Calculated properties

When Hf3Co4Al in R-3m (constrained to the Hf3Ru4Al lattice) is calculated with DFT (LDA), the electronic density of states near the Fermi level (within about 0.2 eV) is 0.877 states/eV per atom, the spin polarisation in the vicinity of the Fermi level is -13.72 % and the largest atomic spin magnetic moment is 0.621 μ_B.
We ran DFT-PBEsol on Co substituting for Si in Zr2Si in I4/mcm (1 in 8) and found that its substitution energy E_sub is 2.24 eV.
When holes in CaLa2B10O19 in C2 is calculated with HSE06 + SOC (remark: The holes are so heavy that they may hop rather than move in bands, which the calculation assumes), the S at carrier concentration 1e+18 cm⁻³ and T = 900 K is 865 μV/K, the S at carrier concentration 1e+19 cm⁻³ and T = 900 K is 666 μV/K, the S at carrier concentration 1e+20 cm⁻³ and T = 900 K is 468 μV/K and the S at carrier concentration 1e+21 cm⁻³ and T = 900 K is 272 μV/K.
When Ta2CrB2 in P4/mbm is calculated with DFT-r2SCAN, the EFG Vzz (Ta) is 5.55 ×10²¹ V/m², the electric field gradient asymmetry η at the tantalum nucleus is 0.12, the magnitude of e²qQ/h at the Ta site is 425 MHz, the maximum tantalum nuclear quadrupole resonance (NQR) frequency is 91.0 MHz, the EFG Vzz (Cr) is 0.76 ×10²¹ V/m² and the electric field gradient asymmetry η at the chromium nucleus is 0.00.